Simulation summary

Crystal, Symmetry, Method, Bulk modulus B [GPa]
Cd4MgS3Te2, R3m, SevenNet-0+D3(BJ) (machine-learned potential), 48